Calculations on Fe in Fm-3m with PET-OMat-S (machine-learned potential) yield a cell volume V of 41.32 Å³ and a number of atoms in the cell of 4.
With DFT-LDA, we obtain for rhombohedral NbLaCa<sub>2</sub>O<sub>6</sub> in R3 a cell volume V (hexagonal axes) of 411.9 Å³, a number of atoms in the cell of 30 and a volume per atom of 13.73 Å³.
With r2SCAN+rVV10, we obtain for trigonal niobium hemicarbide in P-3m1 a cell volume V of 42.12 Å³ and a number of atoms in the cell of 3.
Calculations on tetragonal W<sub>6</sub>Ta in I4/mmm with GGA-PBE yield a cell volume V of 229.8 Å³, a number of atoms in the cell of 14 and a volume per atom of 16.41 Å³.
Calculations on monoclinic Al<sub>4</sub>MnO<sub>7</sub> in C2/c with PBE+U yield a cell volume V (Z = 4) of 578.9 Å³.
With HSE, we obtain for cubic Rh<sub>2</sub>AlSc in Fm-3m a cell volume V of 234.9 Å³ and a number of atoms in the cell of 16.
Calculations on Ti3NbPb2C2 in P3m1 with r2SCAN+rVV10 yield a cell volume V (Z = 1) of 124.9 Å³.
With r2SCAN+D4, we obtain for orthorhombic zinc monosulfide in Pnma a cell volume V (8 atoms) of 164.3 Å³.
With r²SCAN, we obtain for HfNiGe in Pnma a cell volume V of 181.1 Å³ and a number of formula units Z of 4.
With r²SCAN, we obtain for orthorhombic Cu<sub>4</sub>Nd<sub>3</sub>Si<sub>4</sub> in Immm a cell volume V (22 atoms) of 397.5 Å³.
With r²SCAN, we obtain for rhombohedral Fe<sub>9</sub>Ta<sub>2</sub>Hf in R-3m a cell volume V (hexagonal axes) of 482.0 Å³ and a number of formula units Z of 3.
Calculations on Co3Ir2 in C2/m with r²SCAN yield a cell volume V (Z = 2) of 125.0 Å³.
With GGA-PBEsol, we obtain for hexagonal HfTi<sub>3</sub> in P6<sub>3</sub>/mmc a cell volume V of 143.7 Å³ and a number of formula units Z of 2.
Calculations on tetragonal NiPtRuW in I-4m2 with GGA-PBEsol yield a cell volume V of 108.6 Å³, a number of formula units Z of 2 and a volume per atom of 13.57 Å³.
Calculations on Rb2NbI6 in C2/m with r2SCAN+rVV10 yield a cell volume V (Z = 2) of 729.5 Å³ and a volume per atom of 40.53 Å³.
Calculations on trigonal Cd<sub>3</sub>SeTe<sub>2</sub> in P-3m1 with SCAN yield a cell volume V of 156.7 Å³ and a number of atoms in the cell of 6.